When rhombohedral Rh2IrIn4 (R-3m) is calculated with DFT-r2SCAN, the number of 4d electrons per rhodium atom in filled states is 8.5, the occupied Rh 4d band center relative to the Fermi level is -2.16 eV, the number of 5d electrons per iridium atom in filled states is 8.2, the occupied Ir 5d band center relative to the Fermi level is -2.40 eV, the number of 5s electrons per indium atom in filled states is 1.0 and the occupied In 5s band center relative to the Fermi level is -6.36 eV.
We ran DFT-r2SCAN on hexagonal CuS (P63mc) ((0001)-plane biaxial strain: +2.4%, cell clamped out of plane) and found that its lowest Γ-point phonon frequency excluding acoustic modes (imaginary reported as negative) is 25.05 cm⁻¹.